DFT results

Formula & Space group & Functional & Unit cell volume (hexagonal axes) [Å³] & Number of atoms in the cell & Volume per atom [Å³] \\
\hline
Ga3In2P4Sb & R3m & GGA-PBEsol & 715.8 & 30 & 23.86 \\